Compound, Symmetry, System, Theory, Remark, Result
yttrium scandium indium nitride Y6ScInN8, "P2/m, no. 10", -0.5% (100) biaxial strain, r2SCAN, -, lattice constant a 5.945 Å; lattice constant b 3.399 Å; lattice constant c 11.18 Å; density 6.005 g/cm³; mean distance to the nearest neighbour 2.384 Å; shortest distance from Sc to its first shell of neighbours 2.323 Å
intermetallic Ba2AuCu, "Amm2, no. 38", -, PET-MAD-S 1.6 (machine-learned potential), without LO-TO splitting, highest zone-center phonon 109 cm⁻¹
trizinc diantimonide(100), "C2/m, no. 12", terminated by Zn over ZnSb, r2SCAN+rVV10, -, tensile surface stress averaged over directions -0.1 N/m
hexagonal Ru (10-11) on pyroxene-type BiGaO3 (010), -, -, r2SCAN+rVV10, this method failed a lab check: work of separation, work of separation 0.94 J/m²
intermetallic Mn2PdPt, "I4/mmm, no. 139", -, r2SCAN + SOC, -, magnetic anisotropy constant 1.75 MJ/m³; magnetic anisotropy energy 0.32 meV per magnetic atom
thallium bismuth telluride(0001), "R-3m, no. 166", "terminated by a half layer of Tl over Te, from the bulk band edges", r2SCAN+rVV10, -, surface ionization energy 4.0 eV
Ge2S3F2, "P-3c1, no. 165", -, r2SCAN+rVV10, -, density 2.99 g/cm³; energy above competing phases 87 meV/atom; cohesive energy 3.82 eV/atom
intermetallic La3Mg4Ga4, "Immm, no. 71", -, r2SCAN, -, volume 24 Å³ per atom